When monoclinic Ba2Br2HgOS [Cm] is calculated with optB88-vdW (remark: doubtful: it includes the strain energy of another functional's geometry), the formation enthalpy is -2.00 eV atom⁻¹.

When orthorhombic Nb2Ni3P4 [Pnma] is calculated with DFT-r2SCAN, the formation enthalpy is -0.80 eV atom⁻¹.

When orthorhombic PbSr2 [Pnma] is calculated with DFT-r2SCAN, the formation enthalpy is -0.69 eV atom⁻¹.

We ran DFT-r2SCAN on ScZr3N4 [Pm-3m] and found that its formation enthalpy is -2.02 eV atom⁻¹.

We ran DFT-PBEsol on tetragonal Ga3IrLa [I4mm] and found that its formation enthalpy is -0.67 eV atom⁻¹.

We ran BEEF-vdW on tetragonal AuBaSc [P4/nmm] (remark: doubtful: it includes the strain energy of another functional's geometry) and found that its formation enthalpy is -0.47 eV atom⁻¹.

We ran DFT-r2SCAN on orthorhombic Al2Mg5Ti [C222] and found that its formation enthalpy is 0.02 eV atom⁻¹.

When monoclinic potassium iron(III) pyrophosphate [P21/c] is calculated with r2SCAN+U, the formation enthalpy is -2.41 eV atom⁻¹.

We ran r2SCAN+U on orthorhombic FMn6O11 [Amm2] and found that its formation enthalpy is -1.90 eV atom⁻¹.

We ran DFT-r2SCAN on monoclinic Ca8Mn3N8 [C2/m] and found that its formation enthalpy is -0.99 eV atom⁻¹.

When orthorhombic C4H5N [Pnma] is calculated with r2SCAN+rVV10, the formation enthalpy is -0.03 eV atom⁻¹.

When BiNiTe [P213] is calculated with DFT-r2SCAN, the formation enthalpy is -0.14 eV atom⁻¹.

We ran HSE06+D3 on Mg5SeS4 [C2/m] and found that its formation enthalpy is -1.66 eV atom⁻¹.

When monoclinic AuClI2Rb4 [P2/m] is calculated with r2SCAN+rVV10, the formation enthalpy is -1.45 eV atom⁻¹.

When orthorhombic S4SiSr2 [Pnma] is calculated with r2SCAN+rVV10, the formation enthalpy is -1.80 eV atom⁻¹.

We ran DFT-r2SCAN on C36 Fe2Zr [P63/mmc] and found that its formation enthalpy is -0.20 eV atom⁻¹. In the lab, Fe2Zr (Fd-3m) shows a formation enthalpy of -75 kJ/mol.